Calculated properties

Task: estimate the DFT-PBEsol result for ordered AlP0.5As0.5 [Pmn21, No. 31] (+1.2% uniaxial strain along [010]).
Answer: lowest optical phonon at the zone centre (negative if imaginary) 62.97 cm⁻¹, mean electronic relative permittivity 9.014 and long-wavelength refractive index (mean over directions) 3.002

Task: estimate the DFT-PBEsol result for a Ga atom occupying an Al lattice site (site 3 of 3) in Al4AgAu3Sr2 [C222, No. 21] (1 in 12).
Answer: density of states within about 0.4 eV of the Fermi level 0.471 states/eV per atom

Q: What does DFT (r2SCAN) give for TlSO3Cl [R-3m, No. 166]?
A: The field gradient Vzz (S) is 6.92 ×10²¹ V/m², the field gradient's asymmetry (S) is 0.00, the quadrupole coupling size (S) is 11.6 MHz, the highest NQR line (S) is 5.81 MHz, the field gradient Vzz (Cl) is 27.9 ×10²¹ V/m² and the field gradient's asymmetry (Cl) is 0.00.

Task: estimate the DFT (r2SCAN) result for a (211)-oriented surface of Fe4LaP12 [Im-3, No. 204] (outermost layer P, subsurface Fe (out of Fe2P2), P, P and P).
Answer: work function 4.58 eV

Task: estimate the DFT-PBEsol result for ordered Hg0.5Zn0.5Se [Pmn21, No. 31].
Answer: calculated band gap 0.00 eV

Task: estimate the DFT (r2SCAN) result for CoMn3Ti4 [P4/mmm, No. 123].
Answer: resistivity times mean free path along worst axis 28.6 ×10⁻¹⁶ Ω m² and spin polarisation of current -34 %

Q: What does r²SCAN+rVV10 give for C10H13N5OS [C2]?
A: The volume is 9.0 Å³/atom.

Task: estimate the DFT (r2SCAN) result for Na4Cu(P3O9)2·4H2O [P-1, No. 2].
Answer: elastic constant (C45) -3.5 GPa, elastic constant (C46) -0.3 GPa and elastic constant (C56) -2.6 GPa